Computed values

SnHgSeTe [#156]
functional: r²SCAN
density of states within about 0.4 eV of the Fermi level: 0.212 states/eV per atom